DFT results

When Ga₂AgRh₄Fe [P4/mmm, no. 123] is calculated with r2SCAN, the unit-cell volume (Z = 1) is 111.8 Å³.
We ran PBEsol on TiMo2RuN2 [Imm2] and found that its conventional cell volume is 138.5 Å³, its number of atoms in the cell is 12 and its volume per atom is 11.54 Å³.
We ran MACE-MPA-0 (machine-learned potential) on NbAlSr₂O₆ [P4/mmm, no. 123] and found that its unit-cell volume is 125.2 Å³ and its number of atoms in the cell is 10.
When Ge3C [P3m1] is calculated with PET-OMAD-S (machine-learned potential), the unit cell volume is 134.6 Å³ and the number of formula units Z is 2.
When Pd₃Co₃Fe₂ [P3m1, no. 156] is calculated with PBEsol, the volume of the conventional unit cell is 99.65 Å³ and the number of atoms in the cell is 8.
We ran rev-vdW-DF2 on Tl₃Pd₂Y [P6/mmm, no. 191] and found that its cell volume V is 140.6 Å³ and its number of atoms in the cell is 6.
When CdTe is calculated with PET-MAD-S 1.6+D3(BJ) (machine-learned potential), the conventional cell volume (Z = 4) is 276.0 Å³.
We ran SG4 on Zn3Ga2Se6 [R3] and found that its unit cell volume (hexagonal axes, 33 atoms) is 768.7 Å³.
When P₂OS₂ [C2/m, no. 12] is calculated with HSE06+D3, the cell volume V is 346.9 Å³, the number of atoms in the cell is 20 and the volume per atom is 17.34 Å³.
We ran r2SCAN on Co2SnGe2 [P-3m1] and found that its unit cell volume is 75.76 Å³ and its number of atoms in the cell is 5.
When Sn₂TaTe₆ [P3̄m1, no. 164] is calculated with PBE+D3(BJ), the conventional cell volume is 258.6 Å³ and the number of formula units Z is 1.
We ran LDA on RhIrScMg [F4̄3m, no. 216] and found that its unit cell volume is 239.1 Å³ and its number of atoms in the cell is 16.
When NiTiScSi₂ [C2/m, no. 12] is calculated with r2SCAN, the unit cell volume is 298.4 Å³, the number of formula units Z is 4 and the volume per atom is 14.92 Å³.
When RhAlF₆ [R3̄, no. 148] is calculated with r2SCAN, the volume of the unit cell (hexagonal axes, 24 atoms) is 266.7 Å³ and the volume per atom is 11.11 Å³.
When rutile SnO2 [P42/mnm] is calculated with PBEsol+U, the unit cell volume (6 atoms) is 73.05 Å³.
We ran BEEF-vdW on Cd₂ZnMgS₃Se [Cm, no. 8] and found that its volume of the unit cell is 400.3 Å³ and its number of atoms in the cell is 16.